DFT-PBEsol run on NiPt (space group Pm-3m) finished: cell volume (2 atoms) = 25.47 Å³
DFT-r2SCAN run on Pb6 Te7 Zn1 (space group I4/mmm, #139) finished: cell volume V (28 atoms) = 941.3 Å³
r2SCAN+rVV10 run on IrSBr (space group Pmmn) finished: unit cell volume (Z = 2) = 131.7 Å³, volume per atom = 21.95 Å³
r2SCANh run on NaCrO(AsO4) (space group C2/c) finished: cell volume = 360.3 Å³, number of atoms in the cell = 32
DFT-PBE run on Fe2CoNi (space group P4/mmm) finished: conventional cell volume = 92.03 Å³, number of atoms in the cell = 8
DFT-r2SCAN run on Fe1 Ge2 Ir1 La1 (space group I4̄m2, #119) finished: volume of the conventional unit cell = 186.2 Å³, number of atoms in the cell = 10
DFT-PBE run on Np1 Os1 Pd1 (space group P3m1, #156) finished: unit-cell volume (12 atoms) = 219.7 Å³
PET-OMat-S (machine-learned potential) run on Ag4 Cu3 Ni2 Sn3 (space group P3m1, #156) finished: volume of the unit cell (12 atoms) = 196.7 Å³
r2SCAN+rVV10 run on Pb1 S4 Sr3 (space group Pmmm, #47) finished: unit cell volume (Z = 1) = 216.1 Å³
DFT-PBE run on Cu2 Sc1 Si3 Ti2 (space group Cmcm, #63) finished: cell volume (32 atoms) = 477.1 Å³
r2SCAN+rVV10 run on Co1 Sb2 Ti1 Zn1 (space group Aem2, #39) finished: unit cell volume (Z = 16) = 1594 Å³
MACE-MPA-0 (machine-learned potential) run on Al2 C2 N3 V3 (space group R3m, #160) finished: volume of the unit cell (hexagonal axes, 30 atoms) = 265.2 Å³
r2SCAN+U+rVV10 run on VI3 (space group P63/mcm) finished: cell volume V = 286.8 Å³, number of formula units Z = 2
DFT-PBEsol run on ordered Sn₀.₇₅Ge₀.₂₅S (space group R3m, #160) finished: unit cell volume (hexagonal axes, 24 atoms) = 558.3 Å³
r2SCAN+U run on Co1 Cr2 Mn1 O6 (space group R3, #146) finished: cell volume V (hexagonal axes) = 291.6 Å³, number of atoms in the cell = 30, volume per atom = 9.720 Å³
DFT-PBEsol run on ordered Cd₀.₄Mg₀.₆S₀.₆Se₀.₄ (space group Imm2, #44) finished: unit cell volume = 494.4 Å³, number of atoms in the cell = 20